Computed values

According to r2SCAN, Ti2CoRhBi2 (Pm) has a bulk modulus B of 136 GPa. According to r2SCAN+U, VSb4O12 (P1) has a bulk modulus B of 123 GPa. According to SevenNet-l3i5 (machine-learned potential), VGeW (I4mm) has a bulk modulus B of 172 GPa. When ThOS (P4/nmm) is measured, the bulk modulus is 201 GPa. According to r2SCAN, ThOS (P4/nmm) has a bulk modulus B of 143 GPa. At the PBEsol level, ordered KI0.25Cl0.75 (Pm-3m) shows a bulk modulus B of 16 GPa. At the PBEsol level, Ba2VO4 (I4/mmm) shows a bulk modulus B of 116 GPa. At the SevenNet-0 (machine-learned potential) level, LaCu2BiO2Se2 (Cmm2) shows a bulk modulus B of 72 GPa. According to r2SCAN, ZrTi2Ga5 (I4/mmm) has a bulk modulus B of 116 GPa. At the r2SCAN level, BiSbTeO6 (P-31c) shows a bulk modulus B of 130 GPa. According to PBEsol, ZrSiN2O (Cc) has a bulk modulus B of 131 GPa. According to r2SCAN+U, MnB2O4 (P21/c) has a bulk modulus B of 176 GPa. At the r2SCAN level, HfNi6Ga (P4/mmm) shows a bulk modulus B of 202 GPa. According to PBEsol, Ti2Al5Ge (Cmmm) has a bulk modulus B of 114 GPa. According to r2SCAN, Ti5VIr6 (Immm) has a bulk modulus B of 245 GPa. According to r2SCAN, Sc2Pd3Si2 (Pbam) has a bulk modulus B of 147 GPa. According to HSE06, ZrRhAl5 (P4/mmm) has a bulk modulus B of 123 GPa. According to r2SCAN, Ta3Nb4Ni6 (R-3m) has a bulk modulus B of 220 GPa. At the r2SCAN level, Ta2NbW (Fm-3m) shows a bulk modulus B of 222 GPa. At the r2SCAN+rVV10 level, Bi2ClF5 (Immm) shows a bulk modulus B of 77 GPa. At the r2SCAN level, Ca3ZnGe5O14 (P321) shows a bulk modulus B of 104 GPa. At the r2SCAN level, TiAgB (R3m) shows a bulk modulus B of 139 GPa. At the HSE06 level, CaSiOSe2 (P212121) shows a bulk modulus B of 28 GPa. According to PBEsol, Y2CoPt (P4/mmm) (using the Y2CoNi cell parameters) has a bulk modulus B of 131 GPa. At the r2SCAN level, Sc3Zr2Ag (P4/mmm) shows a bulk modulus B of 74 GPa.